Calculated properties

crystal	space group	method	result
Pd5Cu2Bi	I4/mmm	DFT-r2SCAN	Pd 4d electron count per atom (filled states) 9.4; occupied Pd 4d band center relative to the Fermi level -2.80 eV; Cu 3d electron count per atom (filled states) 9.8; occupied Cu 3d band center relative to the Fermi level -2.29 eV; Bi 6s electron count per atom (filled states) 1.7; occupied Bi 6s band center relative to the Fermi level -11.56 eV
huntite-type GdGa3(BO3)4	-	DFT-r2SCAN	Gd 5d electron count per atom (filled states) 1.1; occupied Gd 5d band center relative to the valence band maximum -3.13 eV; Gd 4f electron count per atom (filled states) 7.1; occupied Gd 4f band center relative to the valence band maximum -2.79 eV; Ga 4s electron count per atom (filled states) 0.5; occupied Ga 4s band center relative to the valence band maximum -6.65 eV
Cr5Te2Se6	C2/m	DFT-r2SCAN	Cr 3d electron count per atom (filled states) 4.8; occupied Cr 3d band center relative to the Fermi level -2.15 eV; Te 5s electron count per atom (filled states) 1.8; occupied Te 5s band center relative to the Fermi level -10.82 eV; Te 5p electron count per atom (filled states) 4.3; occupied Te 5p band center relative to the Fermi level -2.27 eV
intermetallic La3PtAu2	Immm	DFT-r2SCAN	La 5d electron count per atom (filled states) 2.0; occupied La 5d band center relative to the Fermi level -2.71 eV; La 4f electron count per atom (filled states) 0.2; occupied La 4f band center relative to the Fermi level -2.54 eV; Pt 5d electron count per atom (filled states) 8.9; occupied Pt 5d band center relative to the Fermi level -3.81 eV
TaCoGe	Pnma	DFT-r2SCAN	Ta 5d electron count per atom (filled states) 4.1; occupied Ta 5d band center relative to the Fermi level -2.95 eV; Co 3d electron count per atom (filled states) 8.0; occupied Co 3d band center relative to the Fermi level -1.97 eV; Ge 4s electron count per atom (filled states) 1.3; occupied Ge 4s band center relative to the Fermi level -10.22 eV
MoPtSi (molybdenum platinum silicide)	Pnma	DFT-r2SCAN	Mo 4d electron count per atom (filled states) 5.4; occupied Mo 4d band center relative to the Fermi level -2.57 eV; Pt 5d electron count per atom (filled states) 8.9; occupied Pt 5d band center relative to the Fermi level -4.93 eV; Si 3p electron count per atom (filled states) 2.8; occupied Si 3p band center relative to the Fermi level -4.90 eV
intermetallic Sc4IrAg	F-43m	DFT-r2SCAN	Sc 3d electron count per atom (filled states) 1.8; occupied Sc 3d band center relative to the Fermi level -1.53 eV; Ir 5d electron count per atom (filled states) 8.2; occupied Ir 5d band center relative to the Fermi level -2.98 eV; Ag 4d electron count per atom (filled states) 9.7; occupied Ag 4d band center relative to the Fermi level -5.21 eV
Ca2TaWO6 (calcium tantalum tungsten oxide)	P2_1/m	r2SCAN+U	Ta 5d electron count per atom (filled states) 2.4; occupied Ta 5d band center relative to the valence band maximum -6.21 eV; W 5d electron count per atom (filled states) 4.0; occupied W 5d band center relative to the valence band maximum -3.08 eV; O 2p electron count per atom (filled states) 5.1; occupied O 2p band center relative to the valence band maximum -4.75 eV